Calculated properties

Calculations on the O(1s) photoemission peak of Ba2 In1 O6 Ru1 (P-3m1) (reference: IrO2, in space group 136) with r2SCAN yield a binding energy from the valence band top of 528.26 eV, a binding energy shift of -1.74 eV, an initial state part of the shift of -2.59 eV and a screening part of the shift of 0.85 eV.

With PBEsol, we obtain for La2Rh3Ge (R-3m) (-4.5% biaxial strain in the (0001) plane) a volume of 17.5 Å³ per atom.

Calculations on Cu3 Ni1 Pt4 (I4/mmm) with r2SCAN (remark: metallic, and in good metals electrons carry most of the heat) yield a bulk over shear modulus of 3.05, a longitudinal sound speed of 4.45 km/s, a transverse sound speed of 2.12 km/s, a mean sound speed of 2.39 km/s, a Debye temperature of 299 K and a minimum lattice thermal conductivity of 0.86 W/(m K).

With r2SCAN, we obtain for Ca4 Pt1 Rh1 (C2/c) a nearest neighbours (Ca–Rh) of 2.86 Å and a nearest neighbours (Ca–Pt) of 2.92 Å.

Calculations on monoclinic Ba2TiO4(001) grown on trigonal SnS2(0001) with r²SCAN+rVV10 yield a work of separation of 0.28 J/m², a shortest distance across of 3.29 Å and an interface dipole of -0.72 eV.

With r²SCAN with spin–orbit coupling, we obtain for electrons in LiTi2(PO4)3 (R-3c) (remark: The electrons are so heavy that they may hop rather than move in bands, which the calculation assumes) a Seebeck coefficient at 300 K (doping 1e+18 per cm³) of -761 μV/K, a Seebeck coefficient at 300 K (doping 1e+19 per cm³) of -562 μV/K, a Seebeck coefficient at 300 K (doping 1e+20 per cm³) of -363 μV/K and a Seebeck coefficient at 300 K (doping 1e+21 per cm³) of -160 μV/K.

With r²SCAN+rVV10, we obtain for C3H3F3LiNO3S (P21/c) an energy above hull of 292 meV/atom, a cohesive energy of 4.46 eV/atom and a density of 1.87 g/cm³.

Calculations on a neutral Ta monovacancy in Mo2 Si6 Ta1 (C222) (supercell size: 36 atoms, reference: pure elements) with PET-MAD-S 1.6 (machine-learned potential) yield a formation energy of 2.96 eV.

With r²SCAN+rVV10, we obtain for the (101) surface of Ba3In2P4 (C2/c) (ending in In over P) an outer atoms move out from slab middle (In) of -0.72 Å.

With r2SCAN, we obtain for Be2 Co1 Fe1 Ir2 Si2 (P-4m2) a colour CIELAB (L*) of 73, a colour CIELAB (a*) of -1, a colour CIELAB (b*) of 2 and a colour CIELAB (C*) of 2.

With r2SCAN, we obtain for a neutral Mo monovacancy (next to 2 Ti) in Ir2 Mo5 Ti1 (P-4m2) (32-atom simulation cell) a largest shift of a host atom of 0.183 Å.

With Boltzmann equation in PET-MAD, on a structure that the potential relaxed and DFT didn't, we obtain for Cu3 Ga3 Hg2 Sn4 Te16 (P-4) (temperature: 300) a share of the lattice thermal conductivity that is tunnelling between modes at 300 K by the Boltzmann equation in a learned potential of 5.68 %, a share of the heat-carrying phonons' scattering that is by four-phonon collisions at 300 K by the Boltzmann equation in a learned potential of 14.6 %, a free path beyond which half of the heat is carried at 300 K by the Boltzmann equation in a learned potential of 59.6 nm, a lattice thermal conductivity along a at 300 K by the Boltzmann equation in a learned potential of 1.34 W/(m K), a lattice thermal conductivity along b at 300 K by the Boltzmann equation in a learned potential of 1.34 W/(m K) and a lattice thermal conductivity along c at 300 K by the Boltzmann equation in a learned potential of 1.69 W/(m K).